DFT results

DFT-r2SCAN gives Ir1 Ni4 Zn5 in P4/mmm a conventional cell volume (10 atoms) of 119.8 Å³ and a volume per atom of 11.98 Å³.